{"formula": "Ac3Ni2GaO9", "sg": "P-3m1", "xc": "r²SCAN+U", "μ0M [T]": 0.13, "P(EF) [%]": 100}
{"formula": "rhombohedral CaBi2GaO6", "sg": "R3, No. 146", "xc": "r²SCAN", "μ0M [T]": 0.085}
{"formula": "monoclinic MnCl6F2", "sg": "C2/m, No. 12", "xc": "r²SCAN+rVV10", "μ0M [T]": 0.23, "P(EF) [%]": 54}
{"formula": "Fe2Co5AlB2", "sg": "P4/mbm", "xc": "r²SCAN", "μ0M [T]": 1.22, "P(EF) [%]": 32}
{"formula": "rhombohedral Y6AsO12", "sg": "R-3, No. 148", "xc": "r²SCAN", "μ0M [T]": 0.047, "P(EF) [%]": -99}
{"formula": "trigonal RbNaTcF6", "sg": "P-31c, No. 163", "xc": "r²SCAN", "μ0M [T]": 0.21}
{"formula": "monoclinic Tl2HgNp3O12", "sg": "C2/m, No. 12", "xc": "r²SCAN", "μ0M [T]": 0.036}
{"formula": "Pa2H2Te3", "sg": "Immm", "xc": "r²SCAN", "μ0M [T]": 0.15, "P(EF) [%]": 100}
{"formula": "monoclinic Ag3PuI2F6", "sg": "C2/m, No. 12", "xc": "r²SCAN+U", "μ0M [T]": 0.13}
{"formula": "tetragonal Ta5CrFe4", "sg": "P4/mmm, No. 123", "xc": "r²SCAN", "μ0M [T]": 0.25, "P(EF) [%]": 62}
{"formula": "MgMnSbO6", "sg": "P-31c", "xc": "r²SCAN+U", "μ0M [T]": 0.24, "P(EF) [%]": 100}
{"formula": "tetragonal Fe2NiP", "sg": "I-4, No. 82", "xc": "r²SCAN", "μ0M [T]": 1.26, "P(EF) [%]": -48}
{"formula": "tetragonal Fe4CoPd15", "sg": "P4/mmm, No. 123", "xc": "r²SCAN", "μ0M [T]": 0.85, "P(EF) [%]": -47}
{"formula": "monoclinic MnZrTe4", "sg": "P2/m, No. 10", "xc": "r²SCAN+rVV10", "μ0M [T]": 0.22, "P(EF) [%]": 66}
{"formula": "TaMoCo4", "sg": "F-43m", "xc": "r²SCAN", "μ0M [T]": 1.17, "P(EF) [%]": 9}
{"formula": "orthorhombic Ba2InSi", "sg": "Amm2, No. 38", "xc": "r²SCAN", "μ0M [T]": 0.043, "P(EF) [%]": -38}
{"formula": "Ni3Pt", "sg": "Cmmm", "xc": "r²SCAN", "μ0M [T]": 0.68, "P(EF) [%]": -79, "measured": "Ni0.75Pt0.25 (alloy): saturation moment per atom 0.44 μB"}
{"formula": "tetragonal PbAcCu2F8", "sg": "I-4, No. 82", "xc": "r²SCAN+U", "μ0M [T]": 0.062, "P(EF) [%]": -100}
{"formula": "monoclinic LaScMg4", "sg": "Cm, No. 8", "xc": "r²SCAN", "μ0M [T]": 0.022, "P(EF) [%]": 1}
{"formula": "monoclinic MnInVF6", "sg": "C2, No. 5", "xc": "r²SCAN+U", "μ0M [T]": 0.54}
{"formula": "Ba2Sr2Mg", "sg": "I4/mmm", "xc": "r²SCAN", "μ0M [T]": 0.022, "P(EF) [%]": -13}
{"formula": "monoclinic K3Cu2RhF9", "sg": "C2/m, No. 12", "xc": "r²SCAN+U", "μ0M [T]": 0.057, "P(EF) [%]": -100}
{"formula": "orthorhombic Co2Al", "sg": "Cmmm, No. 65", "xc": "r²SCAN", "μ0M [T]": 0.94, "P(EF) [%]": 14}
{"formula": "Fe3Al", "sg": "Pm-3n", "xc": "r²SCAN", "μ0M [T]": 1.73, "P(EF) [%]": -29, "measured": "Fe3Al (Fm-3m): saturation magnetisation 1.1 T (293 K)"}